LiPa$_{9}$O$_{20}$ (P$\bar{1}$, triclinic) by DFT-r2SCAN -> EFG V$_{zz}$ (Li) 0.02 ×10²¹ V/m²
Mo$_{2}$TaV$_{3}$C$_{4}$ (P$\bar{3}$m1, trigonal) by DFT-r2SCAN -> theoretical density 8.315 g/cm3, ⟨d$_{NN}$⟩ 2.073 Å, lattice parameter a 3.039 Å, lattice parameter c 14.33 Å, mean Mo-site bond distance (CN = 3) 2.086 Å